Calculated properties

formula, space group, case, functional, remark, result
orthorhombic Zr4GaC2, "Cmcm, #63", -, r²SCAN, -, average phonon frequency of the Zr atoms 186 1/cm; average phonon frequency of the Ga atoms 169 1/cm; average phonon frequency of the C atoms 490 1/cm
trigonal Zr2PtS6, "P-3m1, #164", +2% strain applied along the [1-100] axis, LDA, -, theoretical electronic band gap 0.5 eV
Zn2TaN3, Cmc21, -, r²SCAN, signs depend on the cell's orientation, second harmonic generation (SHG) coefficient d33 22.8 pm/V; second harmonic generation (SHG) coefficient d31 -9.75 pm/V; second harmonic generation (SHG) coefficient d32 -8.54 pm/V
La2RhGa, P21/m, -, r²SCAN, -, lightness in the CIE L*a*b* color space 75; redness (a*) 3; CIELAB b* 0.00; C* value in CIELAB color space 3
6H-SiC(0001)/RuZn3 interface, -, -, r2SCAN with HSE06 band edges, this method failed its lab check, electron Schottky barrier 1.60 eV; hole Schottky barrier 1.31 eV
β-GeS2, P21/c, "N on S's site, site 4e at 0.07 0.17 0.6", r2SCAN+rVV10 with HSE06 band edges, -, "zero-phonon line for electron capture in charge state 0 2.11 eV; reorganization energy for electron capture by the q = 0 defect 0.55 eV; ⟨ħω⟩ (e⁻ capture, initial q = 0) 43 meV; lower limit of the Huang-Rhys parameter for electron capture at q = 0 12.7; classical CC-diagram barrier to nonradiative electron trapping by a defect of charge 0 1.12 eV; emission peak energy for radiative electron capture in charge state 0 1.56 eV"
orthorhombic Ge2C3, "Imma, #74", -, r2SCAN+D3(BJ), -, electronic density of states near the Fermi level (within about 0.2 eV) 0.250 states/eV per atom
monoclinic MgCdS2, "C2/m, #12", -, r²SCAN, -, bulk modulus B_0 64 GPa